Calculated properties

compound, symmetry, functional, conventional cell volume (8 atoms) [Å³]
Sc₄PAsBi₂, P2/m, BEEF-vdW, 187.9